- Hf4CN3 [R-3m]: DFT-r2SCAN states at Fermi level with spin-orbit coupling 0.26 per eV per atom, cohesive energy with spin-orbit coupling 7.47 eV/atom
- tetragonal Ca₅Cu₂Cd [No. 140]: DFT-r2SCAN mean Bader basin volume (Ca) 18.1 Å³, mean Bader basin volume (Cu) 37.4 Å³, mean Bader basin volume (Cd) 64.4 Å³
- orthorhombic Lu₅Re₂C₇ [No. 65]: DFT-r2SCAN field gradient Vzz (Re) -43.7 ×10²¹ V/m², field gradient's asymmetry (Re) 0.70, quadrupole coupling size (Re) 2049 MHz, highest NQR line (Re) 569 MHz
- monoclinic RbNaAgBi [No. 11]: r2SCAN+rVV10 electron density of states mass 0.48 m_e, effective density of conduction states at 300 K 8.4e+18 per cm³, distance to the next conduction band 0.07 eV, hole mass 1.5 m_e, hole density of states mass 2.4 m_e, effective density of valence states at 300 K 9.2e+19 per cm³
- Co2FeSi [P4/mmm]: DFT-HSE06 calculated gap of one spin 0.61 eV
- triclinic C₁₂H₁₆O₆ [No. 2]: DFT-HSE06 calculated least direct gap 6.64 eV, calculated band gap with spin-orbit coupling 6.65 eV
- rhombohedral Zr₂In₂C [No. 166]: HSEsol density of states within about 0.2 eV of the Fermi level 0.345 states/eV per atom
- chalcopyrite zinc tin arsenide [No. 122]: DFT-r2SCAN isotropic shear modulus 35.4 GPa, isotropic Young's modulus 89.4 GPa, isotropic Poisson's ratio 0.261, elastic constant C11 93.1 GPa, elastic constant C12 46.5 GPa, elastic constant C13 46.7 GPa [experiment: Young's modulus 98 GPa]
- monoclinic Pb₃SI₃Br [No. 11], (001) facet, outermost layer I, subsurface Pb, from the bulk band edges: DFT-HSE06 surface electron affinity 3.41 eV
- InGaAs (In fraction 0.375)–In₀.₂₅Al₀.₃₇₅Ga₀.₃₇₅As heterointerface, (001) orientation, at the in-plane lattice constant of In₀.₃₇₅Ga₀.₆₂₅As: HSE06 + SOC electron barrier from the first layer into the second 0.437 eV, hole barrier from the first layer into the second 0.167 eV, calculated first layer's gap 0.743 eV, calculated second layer's gap 1.35 eV
- monoclinic Ga₂O₃(100) with an orthorhombic Na₂PtO₂(001) overlayer: r2SCAN+rVV10 with HSE06 band edges valence offset (film less substrate) 2.84 eV, conduction offset (film less substrate) 1.86 eV
- tetragonal Ba₂CeO₄ [No. 139]: DFT-r2SCAN shear modulus 41 GPa, Young's modulus 108 GPa